When monoclinic HfSSe [#12] (+1.2% shear deformation between [010] and [100]) is calculated with PET-OMat-S+D3(BJ) (machine-learned potential), the energy relative to the unstrained cell is 0.205 meV/atom and the shear stress is 0.225 GPa.
When beta-brass (CuZn) ((111) in-plane biaxial strain of +2%) is calculated with MACE-MPA-0 (machine-learned potential), the energy relative to the unstrained cell is 7.720 meV/atom and the mean in-plane stress, positive in tension is 4.574 GPa.
We ran PET-OMat-S (machine-learned potential) on hexagonal MoP ((10-10)-plane biaxial strain: +4.5%, cell clamped out of plane) and found that its energy relative to the unstrained cell is 90.60 meV/atom and its mean in-plane stress, positive in tension is 19.96 GPa.
When beta-cristobalite SiO2 [#122] ((110)-plane biaxial strain: -4.5%, cell clamped out of plane) is calculated with optB88-vdW, the energy relative to the unstrained cell is 17.61 meV/atom and the mean in-plane stress, positive in tension is -4.653 GPa.
We ran DFT-LDA on rock-salt CaS [Fm-3m] (+1.6% biaxial strain in the (111) plane, other dimensions held) and found that its energy relative to the unstrained cell is 5.311 meV/atom and its mean in-plane stress, positive in tension is 2.370 GPa.
When ZnHgSSe [Pmm2] (+1.5% biaxial strain in the (001) plane) is calculated with revPBE, the energy relative to the unstrained cell is 1.840 meV/atom and the mean in-plane stress, positive in tension is 0.787 GPa.
When rhombohedral ZnSiN2 [#166] (uniaxial strain ∥ [1-100]: +3%, transverse dimensions constant) is calculated with SevenNet-l3i5 (machine-learned potential), the energy relative to the unstrained cell is 12.21 meV/atom and the uniaxial stress, positive in tension is 14.05 GPa.
When B2NP [P-4m2] (+1% uniaxial strain along [001], other dimensions held) is calculated with DFT-LDA, the energy relative to the unstrained cell is 1.393 meV/atom and the uniaxial stress, positive in tension is 5.157 GPa.